Simulation summary

| Formula | Symmetry | Theory | Computed band gap Eg [eV] |
|---|---|---|---|
| GeMg2Pt | P21/m, no. 11 | HSE06 | 0.00 |